First-principles data

Calculations on Cd3STe2 (Imm2) with r2SCAN yield a cell volume of 379.5 Å³, a number of formula units Z of 2 and a volume per atom of 31.63 Å³.
With PET-OMAD-S (machine-learned potential), we obtain for YScTe3 (P21/m) a cell volume of 312.7 Å³ and a number of formula units Z of 2.
With PBEsol, we obtain for PtPd6Fe (P4/mmm) a cell volume of 114.4 Å³ and a number of atoms in the cell of 8.
With r2SCAN, we obtain for CuPt15Fe4 (P4/mmm) a cell volume of 292.2 Å³, a number of atoms in the cell of 20 and a volume per atom of 14.61 Å³.
With r2SCAN+rVV10, we obtain for Zr2PSe2 (R-3m) a cell volume (hexagonal axes) of 336.0 Å³ and a number of formula units Z of 3.
Calculations on PtPdCr6N2 (Fm-3m) with r2SCAN yield a cell volume of 441.2 Å³, a number of atoms in the cell of 40 and a volume per atom of 11.03 Å³.
With HSE06, we obtain for K4Sr4AsPBi2 (I4mm) a cell volume of 997.1 Å³ and a number of formula units Z of 2.
Calculations on rock-salt ScN (Fm-3m) with PBE yield a cell volume (Z = 4) of 92.23 Å³.
With r2SCANh, we obtain for Ta3AgLu12O28 (P2) a cell volume (Z = 1) of 554.4 Å³.
With PBEsol, we obtain for VIn2AsO8 (Amm2) a cell volume (Z = 2) of 322.2 Å³.
With SevenNet-l3i5 (machine-learned potential), we obtain for Fe4Cs2Se3S (Amm2) a cell volume of 424.7 Å³ and a number of atoms in the cell of 20.
With r2SCAN, we obtain for Nb4CN2 (P2/m) a cell volume of 84.91 Å³ and a number of formula units Z of 1.
With r2SCAN, we obtain for TaRhCuGa (F-43m) a cell volume (16 atoms) of 229.6 Å³ and a volume per atom of 14.35 Å³.
With r2SCAN, we obtain for Pt2SrGe2 (P4/nmm) a cell volume (10 atoms) of 196.9 Å³.
Calculations on ordered Mg0.75Zn0.25O (Cmmm) with r2SCAN yield a cell volume (16 atoms) of 149.9 Å³.
With PBEsol, we obtain for FeBiI (Pmn21) a cell volume of 142.2 Å³, a number of formula units Z of 2 and a volume per atom of 23.70 Å³.
Calculations on Li5BiO (Pnma) with r2SCAN+rVV10 yield a cell volume (Z = 4) of 405.2 Å³.
With SG4, we obtain for Al3Zn3Cu3Ni2Co (Cmm2) a cell volume (Z = 2) of 290.3 Å³.
Calculations on ordered CoGe0.5Si0.5 (P21/m) with PBE yield a cell volume (8 atoms) of 99.70 Å³ and a volume per atom of 12.46 Å³.
With HSE06+D3, we obtain for Ga2TeS (P2/m) a cell volume of 212.9 Å³ and a number of atoms in the cell of 8.
Calculations on Ta4W3 (P6/mmm) with r2SCAN+SOC yield a cell volume of 123.6 Å³, a number of formula units Z of 1 and a volume per atom of 17.66 Å³.
Calculations on BaZnSiO4 (Cm) with r2SCAN yield a cell volume of 219.1 Å³ and a number of formula units Z of 2.
With PBEsol, we obtain for Bi4Al3GaO12 (P-1) a cell volume of 220.4 Å³ and a number of formula units Z of 1.
With MS2, we obtain for gamma-Si3N4 a cell volume of 460.7 Å³, a number of atoms in the cell of 56 and a volume per atom of 8.227 Å³.